Computed values

formula & space group & theory & remark & formation energy [eV per atom] \\
\hline
AgCuAsO4 & I-4 & DFT (PBEsol) & - & -0.78 \\
Hf2ZrTiSi4 & Pm & DFT-LDA & doubtful: it includes the strain energy of another functional's geometry & -0.89 \\